melt-quenched amorphous SnZnHfOx (Sn:Zn:Hf = 61:20:19)
functional: r2SCAN+rVV10
remark: a learned potential made the glass
vibrational entropy at 300 K: 2.45 k_B per atom
energy of zero-point motion: 66.8 meV per atom

TiRuP (P-62m)
functional: DFT (r2SCAN)
heat capacity Cv at 50 K: 12.6 J/(mol K)
heat capacity Cv at 100 K: 35.1 J/(mol K)
heat capacity Cv at 200 K: 58.2 J/(mol K)
heat capacity Cv at 298 K: 66.3 J/(mol K)
heat capacity Cv at 600 K: 72.6 J/(mol K)
heat capacity Cv at 1000 K: 74.1 J/(mol K)

Cs2HfSe3 (Cmcm)
functional: r2SCAN+rVV10, harmonic
upper bound over lower bound of the lowest forbidden phonon frequency range (DFT-r2SCAN, 1 if there is none): 1.23
r2SCAN ZPE: 19.3 meV per atom
harmonic vibrational entropy at 298 K from r2SCAN: 290.4 J/(mol K)

LaZn3Al (Cmme)
functional: DFT (r2SCAN)
ΔE_hull: 1 meV per atom
E_coh per atom: 2.83 eV/atom
density of states at the Fermi energy: 0.47 per eV per atom
unenhanced Sommerfeld coefficient γ: 5.55 mJ/(mol K²)
calculated density: 6.14 g/cm^3

Co5Ge3 (Cmmm), (010)-plane biaxial strain: +2.4%
functional: PBEsol+DMFT
Sommerfeld constant: 30.064 mJ/(mol K²)

Fe4Co8AlSi3 (R-3m)
functional: DFT (r2SCAN)
ΔE_hull: 0.0 meV per atom
E_coh per atom: 5.05 eV/atom
density of states at the Fermi energy: 0.15 per eV per atom
unenhanced Sommerfeld coefficient γ: 5.8 mJ/(mol K²)
calculated density: 7.57 g/cm^3

Na3Li2UO6 (C2/m)
functional: DFT (r2SCAN)
ΔE_hull: 73 meV per atom
E_coh per atom: 4.74 eV/atom
density of states at the Fermi energy: 0.46 per eV per atom
unenhanced Sommerfeld coefficient γ: 13.0 mJ/(mol K²)
calculated density: 5.03 g/cm^3
DFT+SOC formation energy: -2.375 eV/atom

Hf3Zr5N8 (P-3m1)
functional: r2SCAN, quasi-harmonic to first order, at constant pressure, with the electrons' part, if any
heat capacity at constant pressure at 300 K (r2SCAN): 312 J/(mol K)

La3Cu4Al2 (C2/m)
functional: DFT (r2SCAN)
ΔE_hull: 3 meV per atom
E_coh per atom: 4.16 eV/atom
density of states at the Fermi energy: 0.75 per eV per atom
unenhanced Sommerfeld coefficient γ: 15.93 mJ/(mol K²)
calculated density: 6.27 g/cm^3

FeNbF6 (P-1)
functional: r2SCAN+U
heat capacity Cv at 50 K: 40.8 J/(mol K)
heat capacity Cv at 100 K: 92.8 J/(mol K)
heat capacity Cv at 200 K: 147.2 J/(mol K)
heat capacity Cv at 298 K: 170.4 J/(mol K)
heat capacity Cv at 600 K: 191.2 J/(mol K)
heat capacity Cv at 1000 K: 196.0 J/(mol K)

LaZr2F11 (Ibam)
functional: DFT (r2SCAN)
heat capacity Cv at 50 K: 66 J/(mol K)
heat capacity Cv at 100 K: 153 J/(mol K)
heat capacity Cv at 200 K: 255 J/(mol K)
heat capacity Cv at 298 K: 297 J/(mol K)
heat capacity Cv at 600 K: 335 J/(mol K)
heat capacity Cv at 1000 K: 343 J/(mol K)

Ba2ZnAl5 (Cmcm)
functional: DFT (r2SCAN)
ΔE_hull: 88 meV per atom
E_coh per atom: 3.14 eV/atom
density of states at the Fermi energy: 0.44 per eV per atom
unenhanced Sommerfeld coefficient γ: 8.32 mJ/(mol K²)
calculated density: 3.93 g/cm^3